DFT results

1. Rb₂LiIrI₄Br₂ in C2/m, no. 12: r2SCAN+SOC cell volume V (Z = 2) 715.8 Å³, volume per atom 35.79 Å³
2. uranium osmium carbide U₂OsC₂ in I4/mmm, no. 139: PBEsol cell volume (10 atoms) 143.8 Å³, volume per atom 14.38 Å³
3. C24H46Cl2P2Pd in P-1: r2SCAN+rVV10 conventional cell volume (75 atoms) 618.0 Å³
4. rocksalt CaO in Fm3̄m, no. 225: TM cell volume 111.4 Å³, number of atoms in the cell 8, volume per atom 13.93 Å³
5. Ba-Sr-Ag-Bi compound BaSrAgBi in F4̄3m, no. 216: HSE06 cell volume V (16 atoms) 565.3 Å³
6. Ca2LaYGa2O8 in P21/m: HSEsol volume of the conventional unit cell (Z = 2) 402.9 Å³
7. CsCl-type LaAg in Pm-3m: r²SCAN cell volume (Z = 1) 55.57 Å³
8. Sc3GaN4 in Pmmn: r²SCAN cell volume (16 atoms) 174.3 Å³, volume per atom 10.89 Å³